First-principles data

According to r2SCAN, SrNiSeO6 (P312) has a unit cell volume (Z = 1) of 110.9 Å³ and a volume per atom of 12.32 Å³.